DFT results

## Sr4MnTaO8 (Cmmm)
r2SCAN+U results
energy above hull: 0.0 meV/atom
density: 5.97 g/cm³
formation energy with spin-orbit coupling: -3.096 eV/atom

## CmS2Br2 (C2/m)
r2SCAN+rVV10 results
energy above hull: 98 meV/atom
cohesive energy: 4.04 eV/atom
density: 4.57 g/cm³
net moment: 0.00 μB per formula unit
formation energy with spin-orbit coupling: -1.371 eV/atom

## C17H8Br2O3 (C2/c, #15)
r2SCAN+rVV10 results
energy above hull: 304 meV/atom
cohesive energy: 5.46 eV/atom
density: 2.05 g/cm³

## trirutile-type lithium hexafluoromolybdate(IV)
r2SCAN+U results
energy above hull: 0.0 meV/atom
density: 3.74 g/cm³

## AgAsCdO4 (Fdd2, #43)
DFT-r2SCAN results
energy above hull: 0.0 meV/atom
cohesive energy: 3.78 eV/atom
density: 6.25 g/cm³

## Cl2O4Sr3Zn2 (I4/mmm, #139)
DFT-r2SCAN results
energy above hull: 60 meV/atom
cohesive energy: 4.45 eV/atom
density: 4.83 g/cm³

## La2NpSe6Tl3 (C2/m, #12)
r2SCAN+rVV10 results
energy above hull: 0.0 meV/atom
cohesive energy: 4.61 eV/atom
density: 7.12 g/cm³
formation energy with spin-orbit coupling: -1.499 eV/atom

## InHfNbO6 (P-31c)
DFT-r2SCAN results
energy above hull: 101 meV/atom
cohesive energy: 6.42 eV/atom
density: 7.22 g/cm³
formation energy with spin-orbit coupling: -2.838 eV/atom

## trihafnium tetranitride (Hf3N4) (C2/m, #12)
DFT-r2SCAN results
energy above hull: 0.0 meV/atom
cohesive energy: 7.34 eV/atom
density: 10.69 g/cm³
formation energy with spin-orbit coupling: -1.871 eV/atom
lab value: Hf3N4 (cubic (c-Hf3N4), I-43d): density = 13.06 g/cm³

## BaN2Si (Cmce, #64)
DFT-r2SCAN results
energy above hull: 0.0 meV/atom
cohesive energy: 5.44 eV/atom
density: 5.27 g/cm³

## F4NaPu (P4/mmm, #123)
DFT-r2SCAN results
energy above hull: 10 meV/atom
cohesive energy: 5.07 eV/atom
density: 6.60 g/cm³

## BiGaHfO5 (C2/c, #15)
DFT-r2SCAN results
energy above hull: 80 meV/atom
cohesive energy: 5.62 eV/atom
density: 8.21 g/cm³
formation energy with spin-orbit coupling: -2.343 eV/atom